α-quartz GeO2 (P3121); r2SCANh; conventional cell volume: 122.0 Å³; number of formula units Z: 3; volume per atom: 13.56 Å³
Mo6SnSi (P4/mmm); PET-OMAD-S (machine-learned potential); unit cell volume: 123.5 Å³; number of formula units Z: 1
Li4NpTa3N8 (R-3m); DFT-r2SCAN; cell volume V (hexagonal axes, 48 atoms): 527.0 Å³
Ga2AlP3 (P3m1); DFT-PBEsol; unit-cell volume: 121.4 Å³; number of atoms in the cell: 6
CdSb (Pbca); r2SCAN+rVV10; conventional cell volume: 461.3 Å³; number of atoms in the cell: 16
ordered Ta0.625Nb0.375C (R3m); PET-OMAD-S (machine-learned potential); volume of the conventional unit cell (hexagonal axes): 526.9 Å³; number of atoms in the cell: 48
Hf6C5O (C2/m); DFT-r2SCAN; unit cell volume: 297.2 Å³; number of atoms in the cell: 24
ordered Al0.75In0.25N (Pm-3m); DFT-r2SCAN; conventional cell volume: 76.70 Å³; number of atoms in the cell: 8; volume per atom: 9.588 Å³
colquiriite-type LiCaVF6; PBE+U; cell volume V: 234.0 Å³; number of formula units Z: 2
CoRhAl2 (P4/mmm); SevenNet-0 (machine-learned potential); conventional cell volume: 50.66 Å³; number of atoms in the cell: 4
BaMg2Au2 (I4/mmm); PET-MAD-S 1.6 (machine-learned potential); unit cell volume: 252.1 Å³; number of formula units Z: 2
LaCoGeN (P4/nmm); N12; unit cell volume (Z = 2): 123.2 Å³
Fe7Al6 (P-1); DFT-r2SCAN; unit cell volume (26 atoms): 316.9 Å³
Y3LuHf8Zr4 (P-6m2); DFT-PBEsol; unit cell volume (Z = 1): 373.8 Å³
TiNbGe2Si2 (C2); DFT-PBE; cell volume: 184.4 Å³; number of formula units Z: 2
ZrFePb2O6 (Fm-3m); SevenNet-0 (machine-learned potential); unit cell volume: 537.4 Å³; number of formula units Z: 4; volume per atom: 13.43 Å³
TaMoCo4 (F-43m); DFT-PBE; cell volume V (Z = 4): 295.9 Å³; volume per atom: 12.33 Å³
Sc4SbTe3 (I4/mmm); r2SCAN+rVV10; volume of the conventional unit cell (Z = 2): 402.6 Å³; volume per atom: 25.16 Å³
monoclinic HfO2 (P21/c); MS2; cell volume V (12 atoms): 136.9 Å³
Ba7YAl16O32 (P1); r2SCAN0; cell volume: 810.3 Å³; number of atoms in the cell: 56; volume per atom: 14.47 Å³
Mg2ZnCdSe4 (Cm); DFT (LDA); unit cell volume: 403.6 Å³; number of formula units Z: 2
HfMnCoAl (P4/nmm); DFT-r2SCAN; conventional cell volume: 116.7 Å³; number of atoms in the cell: 8
BaAg5 (F-43m); DFT-r2SCAN; unit cell volume: 526.1 Å³; number of atoms in the cell: 24
Mo (Im-3m); DFT-PBEsol; unit cell volume: 30.61 Å³; number of atoms in the cell: 2; volume per atom: 15.31 Å³
IrPS (P213); DFT (LDA); unit cell volume (Z = 4): 177.7 Å³; volume per atom: 14.80 Å³
LiFeHfTiO6 (R3); DFT-HSE06; conventional cell volume (hexagonal axes, Z = 3): 320.4 Å³
Ti3HfCN3 (P4mm); SevenNet-0 (machine-learned potential); volume of the conventional unit cell: 83.05 Å³; number of atoms in the cell: 8
MgCd5S3Te3 (Pm); PET-OMat-S (machine-learned potential); unit cell volume: 363.4 Å³; number of formula units Z: 1
AuBi (P3m1); DFT-PBE; cell volume V (12 atoms): 332.5 Å³
SrLa2Ir6Si6 (Fmmm); PET-OMAD-S (machine-learned potential); unit cell volume (Z = 4): 1038 Å³; volume per atom: 17.30 Å³
Sc2RhGa8 (P4/mmm); DFT-r2SCAN; volume of the unit cell (11 atoms): 185.0 Å³
Al4N3P (Amm2); vdW-DF2; volume of the conventional unit cell (16 atoms): 217.9 Å³